First-principles data

| Compound | Symmetry | Functional | Result |
|---|---|---|---|
| Li2PdSn | F-43m, No. 216 | r2SCAN meta-GGA | unit cell volume (Z = 4) 254.7 Å³; volume per atom 15.92 Å³ |
| ScTaO4 (scandium tantalate) | Pmn21, No. 31 | GGA-PBEsol | unit cell volume 232.1 Å³; number of formula units Z 2 |
| WIr2Co | Amm2 | r2SCAN meta-GGA | unit cell volume 220.4 Å³; number of atoms in the cell 16 |
| NiRuAl2 | P4/mmm, No. 123 | DFT-LDA | unit cell volume 48.82 Å³; number of formula units Z 1 |
| LaAu2Sn2 | I4/mmm, No. 139 | WC | unit-cell volume 240.9 Å³; number of formula units Z 2 |
| Ni2Ga2Sn | P-3m1, No. 164 | SCAN+rVV10 | unit cell volume 74.18 Å³; number of atoms in the cell 5 |
| Hf4TiW | Amm2 | r2SCAN-L | unit cell volume 245.3 Å³; number of atoms in the cell 12 |
| cubic perovskite RbMgF3 | Pm-3m | r2SCAN meta-GGA | conventional cell volume (Z = 1) 66.47 Å³ |
| U2TiS5 | Pnma, No. 62 | r2SCAN meta-GGA | unit-cell volume 633.3 Å³; number of formula units Z 4 |
| LaNiAs | P63/mmc | PBEsol+U | unit cell volume 119.3 Å³; number of formula units Z 2; volume per atom 19.89 Å³ |
| ScAuSi | P-6m2, No. 187 | GGA-PBE | cell volume V 107.5 Å³; number of atoms in the cell 6 |
| Ti6Si2C | P4/mmm, No. 123 | GGA-PBEsol | volume of the conventional unit cell 128.7 Å³; number of formula units Z 1 |